Within r2SCAN meta-GGA, Ag₄AuSn in Amm2 is found to have a Fermi-level density of states of 0.25 per eV per atom.
A sheet of Mo₂S₂SeTe in Pm (3 layers) was studied in rVV10, where its cleavage energy Ecl equals 0.5 J/m2.
Cs₂HfMo₃O₁₂ in C2/c was studied in r2SCAN meta-GGA, where its incompressibility K equals 21.1 GPa.
Within vdW-DF3-opt1, Ni₇AuIn₄ in P6̄m2 is found to have a mean atomic volume of 14 Å³ per atom.
titanium mononitride was studied in vdW-DF-cx, where its formation enthalpy equals -2.0 eV atom⁻¹. Experiment gives TiN (Fm-3m) a formation enthalpy of -338 kJ/mol, or -1.75 eV/atom (rock-salt (B1), 293 K).
La₂Pt₂Si in Immm was studied in r2SCAN meta-GGA, where its resistivity × MFP, worst axis equals 31.8 ×10⁻¹⁶ Ω m².
WPt₂Al in P4/mmm was studied in PET-OMAD-S (machine-learned potential) (remark: without LO-TO splitting), where its highest-frequency Γ mode without LO–TO splitting equals 321 cm⁻¹.
Within r2SCAN meta-GGA, ScPdAu6 in C2/m is found to have an average QTAIM atomic volume of Sc of 10.0 Å3, an average QTAIM atomic volume of Pd of 15.8 Å3 and an average QTAIM atomic volume of Au of 18.8 Å3.